According to r²SCAN+rVV10, HfZr₂S₃Se₃ (R3) has a hole effective mass mh* harmonically averaged over directions of 0.325 m_0.

According to r²SCAN+rVV10 with HSE06 band edges, F(S) in Sr₆SeS₅ (C2/m) (4h site at (0, 0.17, 0.5)) has a charge-state transition level (+/0) referenced to the VBM of 3.24 eV and a charge-state transition level (+/0) under the CBM of 0.12 eV.

According to DFT (r2SCAN), Pt5CuZn6 (Cmmm) has a principal EFG component Vzz at the Cu site of 3.85 ×10²¹ V/m², a copper electric field gradient (EFG) asymmetry parameter of 0.13, a magnitude of CQ(Cu) of 20.5 MHz and a highest zero-field quadrupole resonance frequency of the Cu nuclei of 10.3 MHz.

At the r²SCAN with HSE06 band edges level, O vacancy in Hf7ZrO16 (P1) (site 1a at 0.19 0.55 0.4, in the growth that favours it most) (remark: further charges may be stable) shows a formation energy with the Fermi level at midgap of -0.35 eV.

According to DFT (r2SCAN), Zn2SiO4 (I-42m) has an average self-force constant of Zn of 178 N/m, an average self-force constant of Si of 742 N/m and an average self-force constant of O of 304 N/m.

At the LAK level, Pb7HgSe7Te (P3m1) shows a density of states within about 0.4 eV of the Fermi energy of 0.068 states/eV per atom.

At the DFT (r2SCAN) level, a NiSb/GaAs(100) Schottky junction shows an interface energy of 0.91 J/m2.

At the DFT (r2SCAN) level, Er₂Y₂Fe₂NiCuC₄ (P4̄m2) (remark: 4f moments left out) shows a maximum atomic magnetic moment μ_max of 1.87 Bohr magnetons, a saturation magnetization of 0.00 T, a magnitude of the spin polarization at the Fermi level of 0.00 % and an energy of the lowest non-ferromagnetic order relative to the ferromagnetic state of -34 meV per magnetic atom.